When RuNi$_4$V [Cmcm, orthorhombic] is calculated with DFT (r2SCAN), the plasma energy is 3.62 eV, the root-mean-square Fermi velocity is 3.14 ×10⁵ m/s, the ρλ is 12.3 ×10⁻¹⁶ Ω m², the smallest intraband plasma frequency is 3.37 eV, the maximum plasma frequency is 3.84 eV and the ρλ along the most favorable axis is 10.9 ×10⁻¹⁶ Ω m². We ran DFT (r2SCAN) on AgPd$_3$Sr$_2$As$_4$ [P$\bar{4}$m2, tetragonal] and found that its plasma energy is 3.99 eV, its root-mean-square Fermi velocity is 6.27 ×10⁵ m/s, its ρλ is 20.2 ×10⁻¹⁶ Ω m², its smallest intraband plasma frequency is 3.06 eV, its maximum plasma frequency is 4.39 eV and its ρλ along the most favorable axis is 16.7 ×10⁻¹⁶ Ω m². When RhBa$_2$N$_2$ [I4/mmm, tetragonal] is calculated with DFT (r2SCAN), the plasma energy is 1.33 eV, the root-mean-square Fermi velocity is 1.49 ×10⁵ m/s, the ρλ is 47.4 ×10⁻¹⁶ Ω m², the smallest intraband plasma frequency is 1.28 eV, the maximum plasma frequency is 1.43 eV and the ρλ along the most favorable axis is 44.9 ×10⁻¹⁶ Ω m². When In$_4$AuPt [P4/mmm, tetragonal] is calculated with DFT (r2SCAN), the plasma energy is 7.46 eV, the root-mean-square Fermi velocity is 12.1 ×10⁵ m/s, the ρλ is 11.0 ×10⁻¹⁶ Ω m², the smallest intraband plasma frequency is 7.22 eV, the maximum plasma frequency is 7.57 eV and the ρλ along the most favorable axis is 10.7 ×10⁻¹⁶ Ω m². We ran DFT (r2SCAN) on Zn$_9$Hf$_2$Sc [R$\bar{3}$m, rhombohedral] and found that its plasma energy is 4.25 eV, its root-mean-square Fermi velocity is 4.82 ×10⁵ m/s, its ρλ is 14.3 ×10⁻¹⁶ Ω m², its smallest intraband plasma frequency is 4.09 eV, its maximum plasma frequency is 4.33 eV and its ρλ along the most favorable axis is 13.7 ×10⁻¹⁶ Ω m². We ran DFT (r2SCAN) on CuPt$_2$La [R$\bar{3}$m, rhombohedral] and found that its plasma energy is 3.01 eV, its root-mean-square Fermi velocity is 3.99 ×10⁵ m/s, its ρλ is 22.8 ×10⁻¹⁶ Ω m², its smallest intraband plasma frequency is 2.48 eV, its maximum plasma frequency is 3.85 eV and its ρλ along the most favorable axis is 14.9 ×10⁻¹⁶ Ω m². When B2 ScAg [Pm-3m] is calculated with DFT (r2SCAN), the plasma energy is 5.35 eV, the root-mean-square Fermi velocity is 5.65 ×10⁵ m/s and the ρλ is 9.99 ×10⁻¹⁶ Ω m². When RhAg$_7$F$_{12}$ [R$\bar{3}$, rhombohedral] is calculated with DFT (r2SCAN), the plasma energy is 0.69 eV, the root-mean-square Fermi velocity is 0.83 ×10⁵ m/s, the ρλ is 104 ×10⁻¹⁶ Ω m², the smallest intraband plasma frequency is 0.62 eV, the maximum plasma frequency is 0.80 eV and the ρλ along the most favorable axis is 74.5 ×10⁻¹⁶ Ω m². When TiTa3Al2C2 [P3m1] is calculated with DFT (r2SCAN), the plasma energy is 3.88 eV, the root-mean-square Fermi velocity is 4.90 ×10⁵ m/s, the ρλ is 17.5 ×10⁻¹⁶ Ω m², the smallest intraband plasma frequency is 2.00 eV, the maximum plasma frequency is 4.53 eV and the ρλ along the most favorable axis is 13.2 ×10⁻¹⁶ Ω m². When SrPb3 [Pm-3m] is calculated with DFT (r2SCAN), the plasma energy is 4.27 eV, the root-mean-square Fermi velocity is 8.86 ×10⁵ m/s and the ρλ is 25.9 ×10⁻¹⁶ Ω m². We ran DFT (r2SCAN) on Ta$_2$Mn$_3$S$_8$ [Pbam, orthorhombic] and found that its plasma energy is 0.79 eV, its root-mean-square Fermi velocity is 1.47 ×10⁵ m/s, its ρλ is 135 ×10⁻¹⁶ Ω m², its smallest intraband plasma frequency is 0.31 eV, its maximum plasma frequency is 1.17 eV and its ρλ along the most favorable axis is 76.6 ×10⁻¹⁶ Ω m². We ran DFT (r2SCAN) on InAuCu$_2$ [Pmmn, orthorhombic] and found that its plasma energy is 8.13 eV, its root-mean-square Fermi velocity is 11.6 ×10⁵ m/s, its ρλ is 9.02 ×10⁻¹⁶ Ω m², its smallest intraband plasma frequency is 7.70 eV, its maximum plasma frequency is 8.62 eV and its ρλ along the most favorable axis is 8.16 ×10⁻¹⁶ Ω m². When Al$_2$Ga$_2$Zn$_3$ [P$\bar{1}$, triclinic] is calculated with DFT (r2SCAN), the plasma energy is 7.82 eV, the root-mean-square Fermi velocity is 11.4 ×10⁵ m/s, the ρλ is 9.76 ×10⁻¹⁶ Ω m², the smallest intraband plasma frequency is 6.43 eV, the maximum plasma frequency is 8.64 eV and the ρλ along the most favorable axis is 8.58 ×10⁻¹⁶ Ω m². When Pd$_3$NiTiZrHfAs$_4$ [Pm, monoclinic] is calculated with DFT (r2SCAN), the plasma energy is 0.93 eV, the root-mean-square Fermi velocity is 2.55 ×10⁵ m/s, the ρλ is 150 ×10⁻¹⁶ Ω m², the smallest intraband plasma frequency is 0.71 eV, the maximum plasma frequency is 1.08 eV and the ρλ along the most favorable axis is 105 ×10⁻¹⁶ Ω m². We ran DFT (r2SCAN) on MgNbIr2 [I4/mmm] and found that its plasma energy is 4.81 eV, its root-mean-square Fermi velocity is 7.30 ×10⁵ m/s, its ρλ is 15.8 ×10⁻¹⁶ Ω m², its smallest intraband plasma frequency is 1.70 eV, its maximum plasma frequency is 7.98 eV and its ρλ along the most favorable axis is 5.78 ×10⁻¹⁶ Ω m². We ran DFT (r2SCAN) on RhFeLaSi$_2$ [I$\bar{4}$m2, tetragonal] and found that its plasma energy is 2.49 eV, its root-mean-square Fermi velocity is 2.66 ×10⁵ m/s, its ρλ is 23.2 ×10⁻¹⁶ Ω m², its smallest intraband plasma frequency is 2.24 eV, its maximum plasma frequency is 2.91 eV and its ρλ along the most favorable axis is 18.3 ×10⁻¹⁶ Ω m². We ran DFT (r2SCAN) on Ru2ZrAl [Fm-3m] and found that its plasma energy is 4.78 eV, its root-mean-square Fermi velocity is 3.99 ×10⁵ m/s and its ρλ is 9.21 ×10⁻¹⁶ Ω m². When In$_9$Pt$_4$La$_{11}$ [Cmmm, orthorhombic] is calculated with DFT (r2SCAN), the plasma energy is 2.27 eV, the root-mean-square Fermi velocity is 3.00 ×10⁵ m/s, the ρλ is 32.9 ×10⁻¹⁶ Ω m², the smallest intraband plasma frequency is 1.40 eV, the maximum plasma frequency is 3.24 eV and the ρλ along the most favorable axis is 16.6 ×10⁻¹⁶ Ω m². When AlGa$_5$Sc [P4/mmm, tetragonal] is calculated with DFT (r2SCAN), the plasma energy is 7.02 eV, the root-mean-square Fermi velocity is 10.0 ×10⁵ m/s, the ρλ is 10.5 ×10⁻¹⁶ Ω m², the smallest intraband plasma frequency is 6.80 eV, the maximum plasma frequency is 7.12 eV and the ρλ along the most favorable axis is 10.2 ×10⁻¹⁶ Ω m². We ran DFT (r2SCAN) on Cd$_2$Er [P6/mmm, hexagonal] and found that its plasma energy is 5.66 eV, its root-mean-square Fermi velocity is 6.84 ×10⁵ m/s, its ρλ is 11.3 ×10⁻¹⁶ Ω m², its smallest intraband plasma frequency is 5.04 eV, its maximum plasma frequency is 6.73 eV and its ρλ along the most favorable axis is 7.84 ×10⁻¹⁶ Ω m². When ZrRhZn2 [Pmmn] is calculated with DFT (r2SCAN), the plasma energy is 4.08 eV, the root-mean-square Fermi velocity is 5.07 ×10⁵ m/s, the ρλ is 15.9 ×10⁻¹⁶ Ω m², the smallest intraband plasma frequency is 3.63 eV, the maximum plasma frequency is 4.52 eV and the ρλ along the most favorable axis is 15.0 ×10⁻¹⁶ Ω m². We ran DFT (r2SCAN) on Ni$_3$MnGe$_2$ [P6$_3$/mmc, hexagonal] and found that its plasma energy is 4.43 eV, its root-mean-square Fermi velocity is 3.96 ×10⁵ m/s, its ρλ is 11.2 ×10⁻¹⁶ Ω m², its smallest intraband plasma frequency is 2.71 eV, its maximum plasma frequency is 5.07 eV and its ρλ along the most favorable axis is 9.13 ×10⁻¹⁶ Ω m². When Sn$_2$AgLa [P4/nmm, tetragonal] is calculated with DFT (r2SCAN), the plasma energy is 3.98 eV, the root-mean-square Fermi velocity is 5.65 ×10⁵ m/s, the ρλ is 19.0 ×10⁻¹⁶ Ω m², the smallest intraband plasma frequency is 2.53 eV, the maximum plasma frequency is 4.53 eV and the ρλ along the most favorable axis is 14.9 ×10⁻¹⁶ Ω m². We ran DFT (r2SCAN) on Al$_2$Pd$_3$Mn [P4/mmm, tetragonal] and found that its plasma energy is 5.35 eV, its root-mean-square Fermi velocity is 6.85 ×10⁵ m/s, its ρλ is 12.4 ×10⁻¹⁶ Ω m², its smallest intraband plasma frequency is 3.15 eV, its maximum plasma frequency is 6.16 eV and its ρλ along the most favorable axis is 9.40 ×10⁻¹⁶ Ω m². When Ga$_3$PdLa$_2$ [Fmmm, orthorhombic] is calculated with DFT (r2SCAN), the plasma energy is 2.81 eV, the root-mean-square Fermi velocity is 3.16 ×10⁵ m/s, the ρλ is 22.5 ×10⁻¹⁶ Ω m², the smallest intraband plasma frequency is 2.57 eV, the maximum plasma frequency is 3.13 eV and the ρλ along the most favorable axis is 18.9 ×10⁻¹⁶ Ω m². We ran DFT (r2SCAN) on Pt$_3$Zr$_2$ [Cmcm, orthorhombic] and found that its plasma energy is 3.49 eV, its root-mean-square Fermi velocity is 4.07 ×10⁵ m/s, its ρλ is 18.0 ×10⁻¹⁶ Ω m², its smallest intraband plasma frequency is 3.33 eV, its maximum plasma frequency is 3.67 eV and its ρλ along the most favorable axis is 16.3 ×10⁻¹⁶ Ω m². We ran DFT (r2SCAN) on Er5Co4Si14 [P21/c] and found that its plasma energy is 1.91 eV, its root-mean-square Fermi velocity is 2.77 ×10⁵ m/s, its ρλ is 42.0 ×10⁻¹⁶ Ω m², its smallest intraband plasma frequency is 0.95 eV, its maximum plasma frequency is 2.24 eV and its ρλ along the most favorable axis is 28.8 ×10⁻¹⁶ Ω m². When Ni$_5$SbP [P4/mmm, tetragonal] is calculated with DFT (r2SCAN), the plasma energy is 4.40 eV, the root-mean-square Fermi velocity is 3.55 ×10⁵ m/s, the ρλ is 10.3 ×10⁻¹⁶ Ω m², the smallest intraband plasma frequency is 4.34 eV, the maximum plasma frequency is 4.43 eV and the ρλ along the most favorable axis is 9.63 ×10⁻¹⁶ Ω m². We ran DFT (r2SCAN) on Fe$_2$Zr$_5$ [C2/c, monoclinic] and found that its plasma energy is 1.82 eV, its root-mean-square Fermi velocity is 1.56 ×10⁵ m/s, its ρλ is 25.0 ×10⁻¹⁶ Ω m², its smallest intraband plasma frequency is 1.43 eV, its maximum plasma frequency is 2.10 eV and its ρλ along the most favorable axis is 19.7 ×10⁻¹⁶ Ω m². We ran DFT (r2SCAN) on hexagonal Laves phase Os$_2$Y and found that its plasma energy is 4.00 eV, its root-mean-square Fermi velocity is 3.25 ×10⁵ m/s, its ρλ is 10.7 ×10⁻¹⁶ Ω m², its smallest intraband plasma frequency is 3.72 eV, its maximum plasma frequency is 4.52 eV and its ρλ along the most favorable axis is 8.27 ×10⁻¹⁶ Ω m². We ran DFT (r2SCAN) on Bi$_2$VZr$_6$ [P$\bar{6}$2m, hexagonal] and found that its plasma energy is 1.50 eV, its root-mean-square Fermi velocity is 1.67 ×10⁵ m/s, its ρλ is 39.0 ×10⁻¹⁶ Ω m², its smallest intraband plasma frequency is 1.29 eV, its maximum plasma frequency is 1.87 eV and its ρλ along the most favorable axis is 26.6 ×10⁻¹⁶ Ω m². We ran DFT (r2SCAN) on Sn$_3$Nb$_{12}$As [Pmmm, orthorhombic] and found that its plasma energy is 2.75 eV, its root-mean-square Fermi velocity is 2.10 ×10⁵ m/s, its ρλ is 15.6 ×10⁻¹⁶ Ω m², its smallest intraband plasma frequency is 2.70 eV, its maximum plasma frequency is 2.82 eV and its ρλ along the most favorable axis is 15.3 ×10⁻¹⁶ Ω m².